First-principles data

When Y4BiTeSe2 (No. 10) is calculated with r2SCAN+rVV10, the permittivity at 633 nm (ε1) is 0.66 and the permittivity at 633 nm (ε2) is 7.1.

We ran r²SCAN on V4W3Mo4 (No. 12) and found that its permittivity at 633 nm (ε1) is -1.3 and its permittivity at 633 nm (ε2) is 26.

When CaCuAl4 (No. 63) is calculated with r²SCAN, the permittivity at 633 nm (ε1) is -3.9 and the permittivity at 633 nm (ε2) is 33.

When Cu3Sb (No. 225) is calculated with r²SCAN, the permittivity at 633 nm (ε1) is -1.6 and the permittivity at 633 nm (ε2) is 46.

We ran r²SCAN on ScZrCoRu (No. 216) and found that its permittivity at 633 nm (ε1) is 9.7 and its permittivity at 633 nm (ε2) is 21.

When MgNi12B5 (Immm) is calculated with r²SCAN, the permittivity at 633 nm (ε1) is -5.8 and the permittivity at 633 nm (ε2) is 21.

We ran r²SCAN on MgInSi (No. 11) and found that its permittivity at 633 nm (ε1) is 3.1 and its permittivity at 633 nm (ε2) is 21.

We ran r²SCAN on LaYSc2 (No. 65) and found that its permittivity at 633 nm (ε1) is -7.4 and its permittivity at 633 nm (ε2) is 19.